According to DFT (r2SCAN), V2O5 (vanadia) (P4_2/mbc, no. 135) has an electron self-trapping energy of 0.15 eV and a depth of the self-trapped electron's level of 0.64 eV.